Calculated properties

crystal & symmetry & method & result \\
\hline
CuMo6Te6 & C2 & r2SCAN+rVV10 & volume of the conventional unit cell (Z = 2) 641.7 Å³ \\
orthorhombic CaO$_{3}$Sn & - & r2SCAN+rVV10 & unit cell volume 245.4 Å³; number of formula units Z 4 \\
C14H26N4O8S & P1 & r2SCAN+rVV10 & volume of the conventional unit cell 462.2 Å³; number of formula units Z 1 \\
Ga4PNSb2 & Pmm2 & r2SCAN & unit-cell volume (8 atoms) 172.5 Å³ \\
AgLaO$_{2}$ & R-3m, No. 166 & B3LYP & cell volume (hexagonal axes) 241.0 Å³; number of formula units Z 3 \\
Li$_{4}$PuSc$_{3}$Se$_{8}$ & R-3m, No. 166 & r2SCAN & unit cell volume (hexagonal axes) 1036 Å³; number of formula units Z 3 \\
CuOScTe & Pmm2, No. 25 & PBEsol & cell volume V 70.78 Å³; number of atoms in the cell 4 \\
InN$_{2}$Y & P4/nmm, No. 129 & r2SCAN & unit cell volume (8 atoms) 109.6 Å³ \\
B$_{6}$HfZr$_{2}$ & P6/mmm, No. 191 & OFR2 & unit cell volume (9 atoms) 90.90 Å³; volume per atom 10.10 Å³ \\
ordered Hf$_{0.5}$Ti$_{0.5}$O$_{2}$ & Pmmn, No. 59 & PBE & unit cell volume (12 atoms) 128.5 Å³ \\
ScRhCu2 & P4/mmm & r2SCAN & unit cell volume 55.79 Å³; number of formula units Z 1; volume per atom 13.95 Å³ \\
Ba2RhPdBi4 & Amm2 & r2SCAN+rVV10 & volume of the unit cell 480.6 Å³; number of formula units Z 2 \\